Calculated properties

When Ge on Sn's site in SnGeO4 (space group I41md) is calculated with r²SCAN with HSE06 band edges, the number of singly occupied orbitals in the +1 charge state is 1 and the number of singly occupied orbitals in the 0 charge state is 0.00.
When N substituting for O in La2MgNiO6 (space group R-3) is calculated with r²SCAN with HSE06 band edges, the number of singly occupied orbitals in the +2 charge state is 1, the number of singly occupied orbitals in the 0 charge state is 1 and the number of singly occupied orbitals in the -1 charge state is 0.00.
We ran r²SCAN with HSE06 band edges on a Cu antisite on the Ga site in AlCu2GaO4 (space group P-3m1) and found that its number of singly occupied orbitals in the 0 charge state is 2 and its number of singly occupied orbitals in the -1 charge state is 1.
When N substituting for O in B1 baria is calculated with r²SCAN with HSE06 band edges, the number of singly occupied orbitals in the +3 charge state is 2, the number of singly occupied orbitals in the +1 charge state is 0.00, the number of singly occupied orbitals in the 0 charge state is 1 and the number of singly occupied orbitals in the -1 charge state is 0.00.